DFT results

formula & space group & functional & states at the Fermi level [per eV per atom] \\
\hline
orthorhombic LaZrCu & No. 63 & r²SCAN & 0.87 \\